Simulation summary

HSEsol gives MgCrCl6 [R-3] (remark: another spin order may be lower) a magnetic moment of 2.0 μB/formula unit. PBE predicts that Cu2CdGeO4 [P-3m1] (remark: another spin order may be lower) has a magnetic moment of 0.65 μB/formula unit. r2SCAN gives Pt3Tl2Se2 [R-3m] a magnetic moment of 0.00 μB/formula unit. HSE12s predicts that Hf2VS6 [R-3] (remark: another spin order may be lower) has a magnetic moment of 1.37 μB/formula unit. PBE predicts that CsVBr3 [P63/mmc] (remark: not the ground state) has a magnetic moment of 3.0 μB/formula unit. r2SCAN gives Mg2PtTe [R-3m] a magnetic moment of 0.00 μB/formula unit. r2SCAN predicts that MgMn2Ni3Sb3 [Imm2] has a magnetic moment of 7.91 μB/formula unit. HSE06 gives MoW2Co [Ama2] (remark: another spin order may be lower) a magnetic moment of 2.69 μB/formula unit. r2SCAN+rVV10 predicts that ThPdBi [P-62m] has a magnetic moment of 0.00 μB/formula unit. r2SCAN+rVV10 gives Ge2Te3 [C2/m] a magnetic moment of 0.00 μB/formula unit. r2SCAN predicts that VSbS2 [C2/c] has a magnetic moment of 0.00 μB/formula unit. LDA gives Rh3Ni5 [I-4m2] a magnetic moment of 2.97 μB/formula unit.